{"formula": "C7H12N6", "sg": "P-1, triclinic", "xc": "r2SCAN+rVV10", "average Bader volume per C atom [Å3]": 8.0, "average Bader volume per H atom [Å3]": 4.8, "average Bader volume per N atom [Å3]": 13.8}
{"formula": "AlCuHg2Te4", "sg": "Pmn21, orthorhombic", "case": "N on the Te site, Wyckoff position 2a at (0, 0.14, 0.65), chemical potentials most favourable to the defect", "xc": "r2SCAN+rVV10 with HSE06 band edges", "ΔHf (EF = E_VBM + Eg/2) [eV]": 3.66}